First-principles data

Crystal, Symmetry, Theory, Result
TiWCoAg, "Pm, no. 6", DFT-r2SCAN, cell volume (Z = 2) 119.4 Å³
Cu4Rh2TiAl5, "I4/mmm, no. 139", DFT-r2SCAN, cell volume 317.6 Å³; number of formula units Z 2
Ti6CN5, "C2/m, no. 12", PET-OMat-S (machine-learned potential), cell volume 233.4 Å³; number of formula units Z 2
perovskite potassium magnesium hydride, -, PBE+D3, cell volume 64.83 Å³; number of formula units Z 1